formula; space group; functional; result
Ba₂Sr₂Sb₂S; I4/mmm; r2SCAN+rVV10; "absolute value of the nuclear quadrupole coupling constant of strontium 85.5 MHz; highest Sr NQR frequency 14.2 MHz; Sb-site Vzz -9.53 ×10²¹ V/m²; quadrupole asymmetry parameter for antimony 0.00; absolute value of the nuclear quadrupole coupling constant of antimony 125 MHz; highest Sb NQR frequency 37.5 MHz"
Sr₂MgZn₄Si₃; P-4m2; r²SCAN; "absolute value of the nuclear quadrupole coupling constant of magnesium 8.35 MHz; highest Mg NQR frequency 2.51 MHz"
RbK₂LiPb₄; Cmcm; r²SCAN; "absolute value of the nuclear quadrupole coupling constant of potassium 1.37 MHz; highest K NQR frequency 0.726 MHz; Li-site Vzz -0.14 ×10²¹ V/m²; quadrupole asymmetry parameter for lithium 0.03; absolute value of the nuclear quadrupole coupling constant of lithium 0.135 MHz; highest Li NQR frequency 0.068 MHz"
C₇H₈BrCuNO; P-1; r2SCAN+rVV10; "absolute value of the nuclear quadrupole coupling constant of copper 24.7 MHz; highest Cu NQR frequency 12.5 MHz; O-site Vzz -14.3 ×10²¹ V/m²; quadrupole asymmetry parameter for oxygen 0.81; absolute value of the nuclear quadrupole coupling constant of oxygen 8.83 MHz; highest O NQR frequency 2.41 MHz"